We ran DFT (PBEsol) on LuVSe4 [I41/a] and found that its volume of the conventional unit cell is 562.9 Å³ and its number of formula units Z is 4. We ran GFN1-xTB (tight binding) on MoWSSe3 [P3m1, trigonal] and found that its volume of the conventional unit cell is 112.6 Å³ and its number of formula units Z is 1. When Zr8C3O2 [C2/m] is calculated with r2SCAN meta-GGA, the volume of the conventional unit cell (26 atoms) is 400.7 Å³. We ran PET-MAD-S 1.6+D3(BJ) (machine-learned potential) on Ca5SrSeTe5 [Cm, monoclinic] and found that its volume of the conventional unit cell (Z = 2) is 756.9 Å³. When La2B4O8BrCl [P1] is calculated with AM05, the volume of the conventional unit cell (16 atoms) is 219.5 Å³. When AcKCl4 [Fd-3m, cubic] is calculated with HSE06 hybrid DFT, the volume of the conventional unit cell is 3040 Å³ and the number of formula units Z is 16. We ran PET-MAD-S 1.6 (machine-learned potential) on rutile SnO2 and found that its volume of the conventional unit cell is 72.50 Å³, its number of atoms in the cell is 6 and its volume per atom is 12.08 Å³. When CsRbH2 [P4/mmm] is calculated with r2SCAN+D3(BJ), the volume of the conventional unit cell (4 atoms) is 116.0 Å³. When Zr2TiC3 [Immm] is calculated with DFT (PBE), the volume of the conventional unit cell is 146.0 Å³ and the number of formula units Z is 2. We ran r2SCAN meta-GGA on In2AgCu2MgY3 [Amm2, orthorhombic] and found that its volume of the conventional unit cell (Z = 2) is 393.7 Å³. When SnCr3S3 [Cm, monoclinic] is calculated with r2SCAN meta-GGA, the volume of the conventional unit cell is 257.5 Å³, the number of formula units Z is 2 and the volume per atom is 18.39 Å³. We ran r2SCAN meta-GGA on HgInO [P4/mmm, tetragonal] and found that its volume of the conventional unit cell is 58.26 Å³, its number of formula units Z is 1 and its volume per atom is 19.42 Å³. We ran r2SCAN meta-GGA on ZnCo3Sc2 [R-3m, rhombohedral] and found that its volume of the conventional unit cell (hexagonal axes, 18 atoms) is 260.8 Å³. We ran MS0 on InAl2B2As5 [Cm, monoclinic] and found that its volume of the conventional unit cell is 396.0 Å³, its number of atoms in the cell is 20 and its volume per atom is 19.80 Å³. When Ru2InSn [P4/mmm] is calculated with r2SCAN meta-GGA, the volume of the conventional unit cell is 65.36 Å³ and the number of atoms in the cell is 4. We ran PET-OMat-S (machine-learned potential) on Ni4AgAl5 [P4/mmm] and found that its volume of the conventional unit cell is 129.0 Å³, its number of atoms in the cell is 10 and its volume per atom is 12.90 Å³. When ZrSn2 [I4/mcm] is calculated with vdW-DF2, the volume of the conventional unit cell is 353.2 Å³ and the number of formula units Z is 4. When ordered Ga1.5Al0.5NSb [R3m, rhombohedral] is calculated with DFT (PBEsol), the volume of the conventional unit cell (hexagonal axes) is 444.7 Å³ and the number of atoms in the cell is 24. We ran DFT (PBEsol) on SnRuAs2 [R3m] and found that its volume of the conventional unit cell (hexagonal axes) is 283.8 Å³ and its number of formula units Z is 3. When Ru2VSc [Fm-3m, cubic] is calculated with r2SCAN meta-GGA, the volume of the conventional unit cell (Z = 4) is 233.6 Å³. When RhSrO6At [P312, trigonal] is calculated with r2SCAN meta-GGA, the volume of the conventional unit cell (Z = 1) is 133.6 Å³ and the volume per atom is 14.84 Å³. When In2ZnHf [P4/mmm, tetragonal] is calculated with rMS-RPBEl, the volume of the conventional unit cell (4 atoms) is 79.20 Å³. We ran r2SCAN+rVV10 on ZnMgTeSe [P3m1, trigonal] and found that its volume of the conventional unit cell is 109.3 Å³ and its number of formula units Z is 1. When Al5InP4As2 [P3m1, trigonal] is calculated with DFT (PBEsol), the volume of the conventional unit cell is 264.0 Å³ and the number of atoms in the cell is 12.